DFT results

Ti₂AuB₂ (space group Cmmm, no. 65) by r2SCAN meta-GGA → R(450 nm) 47 %, R(550 nm) 48 %, R(633 nm) 49 %, R(650 nm) 49 %
Y₂AgHg (space group Fm3̄m, no. 225) by r2SCAN meta-GGA → R(450 nm) 37 %, R(550 nm) 42 %, R(633 nm) 44 %, R(650 nm) 44 %
NiRhZnIn (space group F4̄3m, no. 216) by r2SCAN meta-GGA → R(450 nm) 48 %, R(550 nm) 52 %, R(633 nm) 55 %, R(650 nm) 55 %
Mg₂Pt₄Ga₃ (space group Cmce, no. 64) by r2SCAN meta-GGA → R(450 nm) 54 %, R(550 nm) 60 %, R(633 nm) 66 %, R(650 nm) 67 %
La₂TiPd₉ (space group P4/mmm, no. 123) by r2SCAN meta-GGA → R(450 nm) 54 %, R(550 nm) 51 %, R(633 nm) 51 %, R(650 nm) 51 %
Y₃BiSe₂ (space group P3̄m1, no. 164) by r2SCAN+rVV10 → R(450 nm) 26 %, R(550 nm) 29 %, R(633 nm) 36 %, R(650 nm) 38 %
AuSn₂Te (space group R3m, no. 160) by r2SCAN+rVV10 → R(450 nm) 69 %, R(550 nm) 73 %, R(633 nm) 74 %, R(650 nm) 74 %
SrScPd₂Al₄ (space group Amm2, no. 38) by r2SCAN meta-GGA → R(450 nm) 53 %, R(550 nm) 53 %, R(633 nm) 54 %, R(650 nm) 54 %
Cr₂NiIr (space group P4/mmm, no. 123) by r2SCAN meta-GGA → R(450 nm) 65 %, R(550 nm) 66 %, R(633 nm) 57 %, R(650 nm) 56 %
Sc₃BSb (space group Pm3̄m, no. 221) by r2SCAN meta-GGA → R(450 nm) 43 %, R(550 nm) 41 %, R(633 nm) 48 %, R(650 nm) 49 %
ScPd2Si (space group Cmcm) by r2SCAN meta-GGA → R(450 nm) 48 %, R(550 nm) 51 %, R(633 nm) 48 %, R(650 nm) 49 %
ZrRhCu (space group Cmcm) by r2SCAN meta-GGA → R(450 nm) 51 %, R(550 nm) 52 %, R(633 nm) 55 %, R(650 nm) 56 %
GaBi (gallium bismide) (space group Fmmm, no. 69) by r2SCAN+rVV10 → R(450 nm) 78 %, R(550 nm) 82 %, R(633 nm) 81 %, R(650 nm) 80 %
Pd5AgAs (space group P4/mmm) by r2SCAN meta-GGA → R(450 nm) 53 %, R(550 nm) 55 %, R(633 nm) 58 %, R(650 nm) 59 %
Sc₂CoPtC (space group P4/mmm, no. 123) by r2SCAN meta-GGA → R(450 nm) 43 %, R(550 nm) 50 %, R(633 nm) 52 %, R(650 nm) 53 %
CaLaPtCu (space group Amm2, no. 38) by r2SCAN meta-GGA → R(450 nm) 44 %, R(550 nm) 44 %, R(633 nm) 49 %, R(650 nm) 49 %